When Al3P2As in I-4m2 is calculated with PBE, the directionally averaged hole effective mass (harmonic mean) is 0.313 m0. When zinc-blende CdTe in F-43m (-1.2% biaxial strain in the (001) plane) is calculated with PBE+D3(BJ)+SOC, the directionally averaged hole effective mass (harmonic mean) is 0.094 m0. Measurements on unstrained CdTe (F-43m) find a hole mass of 0.63 m_e. When Pb2TlS2Br in C2/m is calculated with r²SCAN+rVV10, the net magnetization is 0.00 μB/atom. When Fe3Rb4Cl12 in I4/mmm is calculated with r²SCAN+U+rVV10, the density ρ is 3.18 g/cm³ and the decomposition energy ΔEd (compound minus competing phases) is -5 meV atom⁻¹.